DFT results

We ran DFT-PBEsol on Pb2H2O2ClBr (P3m1) and found that its heat of formation is -1.13 eV atom⁻¹.